Simulation summary

[r²SCAN with spin–orbit coupling] cesium calcium mercury selenide Cs₂CaHg₂Se₄ (space group C2/m, #12): hole-band spin splitting = 0.00 meV, linear spin-splitting coefficient for holes = 0.00 eV Å, conduction band spin-splitting energy = 0.00 meV, conduction-band spin-splitting coefficient α = 0.00 eV Å
[r²SCAN with spin–orbit coupling] ZnBiO₂Cl (space group P2₁/m, #11): hole-band spin splitting = 0.00 meV, linear spin-splitting coefficient for holes = 0.00 eV Å, conduction band spin-splitting energy = 0.00 meV, conduction-band spin-splitting coefficient α = 0.00 eV Å
[r²SCAN with spin–orbit coupling] Ta-Ru-Pd-Sn compound Ta₂RuPdSn₂ (space group I4̄2d, #122): hole-band spin splitting = 71 meV, linear spin-splitting coefficient for holes = 0.18 eV Å, conduction band spin-splitting energy = 8 meV
[r²SCAN with spin–orbit coupling] cesium sodium zinc fluoride Cs₃NaZn₂F₈ (space group P3̄m1, #164): hole-band spin splitting = 0.00 meV, linear spin-splitting coefficient for holes = 0.00 eV Å, conduction band spin-splitting energy = 0.00 meV, conduction-band spin-splitting coefficient α = 0.00 eV Å
[r²SCAN with spin–orbit coupling] C10H10AuCl5N2 (space group Ibam): hole-band spin splitting = 0.00 meV, linear spin-splitting coefficient for holes = 0.00 eV Å, conduction band spin-splitting energy = 0.00 meV, conduction-band spin-splitting coefficient α = 0.00 eV Å
[r²SCAN with spin–orbit coupling] GaCdSbSe (space group R3m, #160): hole-band spin splitting = 0.00 meV, conduction band spin-splitting energy = 0.00 meV
[r²SCAN with spin–orbit coupling] Ag₃PSe₄ (space group I4̄2m, #121): hole-band spin splitting = 6 meV, conduction band spin-splitting energy = 0.00 meV
[r²SCAN with spin–orbit coupling] C4H18N2O9P2Zn (space group P-1): hole-band spin splitting = 0.00 meV, linear spin-splitting coefficient for holes = 0.00 eV Å, conduction band spin-splitting energy = 0.00 meV, conduction-band spin-splitting coefficient α = 0.00 eV Å